Computed values

Compound	Space group	Theory	Remark	Result
rhombohedral Rb2Y3BO4N2	R-3m	r2SCAN+U ΔSCF, scaled to measurement	-	estimated energy of the first Ce³⁺ 4f–5d absorption band 2.21 eV
tetragonal Y3Co2Pt	P4/mmm	r2SCAN	metallic, and in good metals electrons carry most of the heat	Pugh's ductility index (B/G) 1.79; longitudinal wave velocity 4.42 km s⁻¹; transverse wave speed cT 2.51 km s⁻¹; average sound velocity 2.79 km s⁻¹; ΘD 305 K; κph,min 0.71 W/mK